Simulation summary

Sc<sub>3</sub>CSe<sub>2</sub> in Immm
functional: r²SCAN
unscreened plasma energy of free electrons: 3.57 eV
least unscreened plasma energy over polarisations: 2.50 eV
lowest plasmon: 1.31 eV
interband onset: 0.34 eV
width of clear window above plasmon: 0.35 eV
sunlight absorbed by an opaque piece: 63 %

TiNi<sub>5</sub>P in P4/mmm
functional: r²SCAN
unscreened plasma energy of free electrons: 2.64 eV
least unscreened plasma energy over polarisations: 2.48 eV
lowest plasmon: 17.14 eV
sunlight absorbed by an opaque piece: 40 %
daylight through a 10 nm film: 13 %
width of hyperbolic range: 0.00 eV

SrAuZn<sub>2</sub>Al in Imm2
functional: r²SCAN
unscreened plasma energy of free electrons: 5.75 eV
least unscreened plasma energy over polarisations: 5.04 eV
lowest plasmon: 10.35 eV
plasmonic quality −ε1/ε2 at 633 nm: 0.87
sunlight absorbed by an opaque piece: 31 %
daylight through a 10 nm film: 28 %

Ca4Ga3Sn in Pmm2
functional: r²SCAN
unscreened plasma energy of free electrons: 2.95 eV
least unscreened plasma energy over polarisations: 1.66 eV
lowest plasmon: 12.04 eV
sunlight absorbed by an opaque piece: 52 %
daylight through a 10 nm film: 30 %
width of hyperbolic range: 0.00 eV